Simulation summary

r2SCAN predicts that ilmenite AgSbO3 has a valence-band hole effective mass within the ab plane of 3.6 m₀ and a m*h,∥c of 1.5 m₀.
r2SCAN gives Mg2HfTiN4 (space group P2/m) a hole effective mass at 2° from the a axis of 0.37 m₀, an effective hole mass parallel to b of 0.49 m₀ and a valence-band hole effective mass at an angle of 2° to the reciprocal axis c* of 2.0 m₀.
r²SCAN+rVV10 gives Rb2CeScSe4 (space group P2/m) an effective hole mass parallel to b of 19 m₀.
r²SCAN+rVV10 predicts that CsCl4F (space group C2/m) has a hole mass mh at 10 degrees from [101] of 1.6 m₀, an effective hole mass parallel to b of 17 m₀ and a hole mass mh at 8 degrees from [10−1] of 25 m₀.
r²SCAN+rVV10 gives NiH3IO6·6H2O (space group Pc) a hole mass along the a-axis of 17 m₀.
r2SCAN predicts that BaCrTeO6 (space group C2) has an effective hole mass parallel to b of 5.3 m₀, a hole mass mh at 3 degrees from [10−1] of 7.9 m₀ and a hole mass mh at 9 degrees from [101] of 14 m₀.
r²SCAN+rVV10 gives TeCl (space group C2/m) a valence-band hole effective mass at an angle of 5° to the reciprocal axis c* of 0.80 m₀, an effective hole mass parallel to b of 3.0 m₀ and a hole effective mass at 5° from the a axis of 4.2 m₀.
r2SCAN predicts that AgV2O6H (space group C2/c) has a hole mass mh at 5 degrees from [10−1] of 4.0 m₀, an effective hole mass parallel to b of 5.5 m₀ and a valence-band hole effective mass at an angle of 29° to the reciprocal axis c* of 5.6 m₀.
r²SCAN+rVV10 gives Cs2Li2NpTe4 (space group C2/m) a hole effective mass at 9° from the a axis of 1.1 m₀, an effective hole mass parallel to b of 2.1 m₀ and a valence-band hole effective mass at an angle of 9° to the reciprocal axis c* of 4.5 m₀.
r²SCAN+U predicts that Ba2CuZnMn2F14 (space group C2/c) has an effective hole mass parallel to b of 6.4 m₀.
r²SCAN+rVV10 predicts that C11H13ON4Cl (space group P1) has a hole mass mh at 7 degrees from [110] of 2.0 m₀ and a hole mass mh at 6 degrees from [1−10] of 6.3 m₀.
r2SCAN predicts that Sr2CaPuO6 (space group P2_1/c) has an effective hole mass parallel to b of 3.6 m₀, a valence-band hole effective mass at an angle of 19° to the reciprocal axis c* of 5.2 m₀ and a hole effective mass at 19° from the a axis of 20 m₀.